Simulation summary

monoclinic CoGe₂Sc₂ (space group C2/m) by r2SCAN => largest spin moment within a sphere 0.98 μB
monoclinic Ag₂PuRb₂S₄ (space group C2/m) by r²SCAN+rVV10 => largest spin moment within a sphere 4.15 μB
tetragonal FeH₅Zr₂ (space group P4/ncc) by r2SCAN => largest spin moment within a sphere 1.64 μB, mean spin splitting in the top 1 eV of filled states 0.026 eV, mean spin splitting in the bottom 1 eV of empty states 0.047 eV, largest spin polarisation of a current 0.0 %, best other order less best altermagnet 44 meV per magnetic atom
rhombohedral Br₁₂Cs₄MnSb₂ (space group R3̄m) by r²SCAN+U+rVV10 => largest spin moment within a sphere 4.51 μB
monoclinic I₄InTi (space group C2/m) by r²SCAN+U+rVV10 => largest spin moment within a sphere 1.01 μB
trigonal AgCl₆MnRh (space group P3̄1c) by r²SCAN+U => largest spin moment within a sphere 4.49 μB
hexagonal Ge₅Mn₆SbZr (space group P6̄m2) by r2SCAN => largest spin moment within a sphere 2.58 μB, best other order less best altermagnet -23 meV per magnetic atom
monoclinic BaCuF₇Mg (space group P2₁/c) by r2SCAN => largest spin moment within a sphere 1.22 μB, best other order less best altermagnet -1.0 meV per magnetic atom
monoclinic Cl₆K₂MnSr (space group P2₁/c) by r²SCAN+U+rVV10 => largest spin moment within a sphere 4.50 μB, mean spin splitting in the top 1 eV of filled states 0.022 eV, mean spin splitting in the bottom 1 eV of empty states 0.011 eV, best other order less best altermagnet -0.2 meV per magnetic atom
tetragonal MoSnV₄ (space group P4/mmm) by r2SCAN => largest spin moment within a sphere 1.67 μB
orthorhombic CoMnMo (space group Imma) by r2SCAN => largest spin moment within a sphere 2.74 μB, mean spin splitting in the top 1 eV of filled states 0.109 eV, mean spin splitting in the bottom 1 eV of empty states 0.15 eV, best other order less best altermagnet 115 meV per magnetic atom
trigonal Mg₂Zr₇ (space group P3̄1m) by r2SCAN => largest spin moment within a sphere 0.95 μB
tetragonal CCo₄Fe₂Ga₂ (space group I4/mmm) by r2SCAN => largest spin moment within a sphere 2.60 μB
monoclinic C₃Ga₃Mn₄Zr₂ (space group C2/c) by r2SCAN => largest spin moment within a sphere 2.39 μB, best other order less best altermagnet -0.5 meV per magnetic atom
triclinic CrFO₄S (space group P1̄) by r²SCAN+U => largest spin moment within a sphere 2.40 μB
RbAuPuSe3 (space group Cmcm) by r²SCAN+rVV10 => largest spin moment within a sphere 4.32 μB
tetragonal K₂O₇PuTa₂ (space group I4/mmm) by r²SCAN+U => largest spin moment within a sphere 5.04 μB
Hg3MnS4 (space group Pmn21) by r²SCAN+rVV10 => largest spin moment within a sphere 4.14 μB, best other order less best altermagnet -3.4 meV per magnetic atom
monoclinic Br₆InU (space group C2/m) by r²SCAN+rVV10 => largest spin moment within a sphere 1.29 μB
monoclinic NiRuSe₄ (space group P2₁/c) by r2SCAN => largest spin moment within a sphere 1.19 μB, mean spin splitting in the top 1 eV of filled states 0.081 eV, mean spin splitting in the bottom 1 eV of empty states 0.072 eV, best other order less best altermagnet 21 meV per magnetic atom
hexagonal At₃Mo (space group P6₃/mcm) by r²SCAN+rVV10 => largest spin moment within a sphere 2.23 μB, best other order less best altermagnet -2.1 meV per magnetic atom
orthorhombic Al₃Au₂Ti₃ (space group Pmmm) by r2SCAN => largest spin moment within a sphere 0.95 μB
tetragonal BaBiSr (space group P4/nmm) by r²SCAN+rVV10 => largest spin moment within a sphere 0.20 μB
Co6ZnAl5 (space group Cmmm) by r2SCAN => largest spin moment within a sphere 0.20 μB